First-principles data

With hybrid DFT (HSE06), we obtain for Hf substituting for Pt (site 1 of 2) in D024 TiPt3 in P63/mmc (1 in 24) a density of states N(E) averaged over approximately EF ± 0.4 eV of 0.308 states/eV per atom.

With B3LYP, we obtain for delafossite copper(I) gallium oxide in R-3m, No. 166 an enthalpy of formation of -1.50 eV per atom.